DFT results

[r2SCAN] tetragonal LaCo2Ge2 (P4/nmm, no. 129): 4s orbital population per Ge atom (occupied states) = 1.4, DOS-weighted average of E − E_F over occupied Ge 4s states = -8.81 eV, 4p orbital population per Ge atom (occupied states) = 3.0, DOS-weighted average of E − E_F over occupied Ge 4p states = -3.09 eV
[r2SCAN] tetragonal Zn3Ga2Cr12Se24 (I-4m2, no. 119): energy above the convex hull = 1 meV per atom, cohesion energy = 3.59 eV per atom, density ρ = 5.42 g/cc
[r²SCAN+U] orthorhombic ZnFe(O2)F5 (Imma, no. 74): shear modulus = 22.0 GPa, elastic modulus = 54.8 GPa, Poisson's ratio = 0.25, density ρ = 3.36 g/cc, hydrostatic bulk modulus = 18.3 GPa, elastic anisotropy (universal index) = 5.3
[HSE06] trigonal W2Mo2S5Te3 (P3m1, no. 156), neutral Te vacancy defect (Vac_{Te}) (site 3 of 3), 48-atom simulation cell, with respect to the elemental phases (remark: doubtful: it includes the strain energy of another functional's geometry): E_form = 2.0 eV